First-principles data

IrRhZnGa (F-43m) by GGA-PBEsol => lowest zone-centre optic mode frequency (negative when imaginary) 161.9 cm^-1